Calculated properties

r²SCAN gives Co3Rh2Ir4 (space group C2/m, No. 12) a magnetic moment of 0.8 μB per atom. r²SCAN gives Ba3HfSe5 (space group C2/c, No. 15) a magnetic moment of 0.0 μB per atom. r²SCAN predicts that MgAl2N2 (space group R-3m, No. 166) has a magnetic moment of 0.0 μB per atom. r2SCAN+U+rVV10 gives ScInVCl6 (space group P-31c, No. 163) a magnetic moment of 0.0 μB per atom.